With EAM (force field), we obtain for TaCuAl (space group Imma, orthorhombic) (remark: doubtful: it relaxed to a cell whose proportions differ from the given one's by over 8%) a B0 of 122 GPa.